Calculated properties

When La3GaOS5 (Pnma) (at 600 K) is calculated with r2SCAN, the median free path (heat carriers) is 12 nm, the median speed (heat carriers) is 2.4 km/s and the median lifetime (heat carriers) is 4.5 ps.

We ran r2SCAN on PbAs2O6 (P-31m) (at 300 K) and found that its median free path (heat carriers) is 13 nm, its median speed (heat carriers) is 3.0 km/s and its median lifetime (heat carriers) is 3.3 ps.

When BiNiTaO6 (P42nm) (at 300 K) is calculated with r2SCAN+U, the median free path (heat carriers) is 39 nm, the median speed (heat carriers) is 2.7 km/s and the median lifetime (heat carriers) is 12 ps.

We ran r2SCAN on monoclinic InIrO4 (P2_1/c) (temp. 600 K) and found that its median free path (heat carriers) is 21 nm, its median speed (heat carriers) is 3.0 km/s and its median lifetime (heat carriers) is 6.4 ps.